Simulation summary

## MgScCrS4 (Imma), 600 K
DFT (r2SCAN) results
wavenumber below which vibrational modes carry 50% of the heat current: 54 1/cm
wavenumber below which vibrational modes carry 90% of the heat current: 150 1/cm

## Sr2WO5(101) slab (Pnma), 2 O termination above Sr
DFT (r2SCAN) results
E_SS − E_V (filled surface states): 0.19 eV
isotropic part of the surface stress tensor (positive for tension): 0.3 N/m

## VCuTe2 (P21/m), spins up-up-down-down
DFT-PBEsol results
net spin moment: 0.00 μB per atom

## cubic GeTe (Fm-3m)
HSE06 with spin–orbit coupling results
intrinsic Seebeck coefficient at 300 K: 219 μV/K
intrinsic Seebeck coefficient at 600 K: 132 μV/K
intrinsic Seebeck coefficient at 900 K: 84 μV/K

## Ag3PtCl8 (C222)
r²SCAN+rVV10 results
Ag 4d PDOS per atom integrated over occupied states: 9.8
normalized first moment of the occupied Ag 4d projected density of states about E_F: -2.50 eV
Pt 5d PDOS per atom integrated over occupied states: 8.0
normalized first moment of the occupied Pt 5d projected density of states about E_F: -4.61 eV
Cl 3p PDOS per atom integrated over occupied states: 5.4
normalized first moment of the occupied Cl 3p projected density of states about E_F: -3.06 eV

## Mg5TiIn2 (Amm2)
DFT (r2SCAN) results
44 component of the elastic stiffness tensor in Voigt notation: 21.8 GPa
55 component of the elastic stiffness tensor in Voigt notation: 32.0 GPa
66 component of the elastic stiffness tensor in Voigt notation: 26.5 GPa

## palmierite-type Ba3Nb2O8, p-type carriers
r²SCAN with spin–orbit coupling results
maximum power factor divided by relaxation time at 300 K: 24 ×10¹⁰ W/(m K² s)
maximum power factor divided by relaxation time at 600 K: 25 ×10¹⁰ W/(m K² s)
maximum power factor divided by relaxation time at 900 K: 22 ×10¹⁰ W/(m K² s)

## C10H13NO5 (P-1)
r²SCAN+rVV10 results
C 2p PDOS per atom integrated over occupied states: 2.7
band center ε_2p − E_VBM of occupied C states: -4.75 eV
H 1s PDOS per atom integrated over occupied states: 0.5
band center ε_1s − E_VBM of occupied H states: -6.01 eV
O 2p PDOS per atom integrated over occupied states: 4.9
band center ε_2p − E_VBM of occupied O states: -3.13 eV

## Na2LiNb3Rh3In3 (Imm2)
BLYP results
remark: doubtful
m_e*: 0.18 mₑ

## AuCl3 (P2_1/c)
PET-OMATPES (a learned potential that was trained on r²SCAN), at its own relaxed structure and not DFT's results
formation energy per atom: -0.41 eV atom⁻¹
observed: formation enthalpy -118 kJ/mol (monoclinic, 298.15 K)

## C4H8Br4O2Sn (Pbcn)
r²SCAN+rVV10 results
G-modulus: 7.4 GPa
Young's modulus (Y): 19.2 GPa
Poisson's coefficient ν: 0.30
density: 3.24 g cm⁻³
bulk modulus: 15.3 GPa
universal anisotropy factor A_U: 0.25

## HfZrN2 (P4/mmm)
DFT (r2SCAN) results
bulk modulus: 274 GPa